DFT results

With PET-MAD-S 1.6 (machine-learned potential), we obtain for La2NSeF (#12) a cell volume V of 443.7 Å³ and a number of atoms in the cell of 20.
With r²SCAN+rVV10, we obtain for LaCCl (#12) a cell volume V (Z = 4) of 276.6 Å³.
Calculations on Hf2SSeTe2 (#156) with rVV10 yield a cell volume V of 166.9 Å³, a number of formula units Z of 1 and a volume per atom of 27.81 Å³.
Calculations on the Y-Zr-Pt-Al compound YZrPt4Al2 (#187) with DFT-PBEsol yield a cell volume V (Z = 1) of 140.7 Å³.
With DFT-HSE06, we obtain for Sc2AlGaW2O12 (#147) a cell volume V (18 atoms) of 190.2 Å³.
Calculations on the Hf-Li-Ga compound HfLiGa (#187) with DFT-PBE yield a cell volume V of 51.89 Å³ and a number of formula units Z of 1.
With DFT-HSE06, we obtain for SrCa2As2P (#38) a cell volume V of 650.7 Å³ and a number of formula units Z of 4.
Calculations on the cesium lithium chloride CsLi4Cl5 (#65) with DFT-r2SCAN yield a cell volume V of 447.4 Å³ and a number of formula units Z of 2.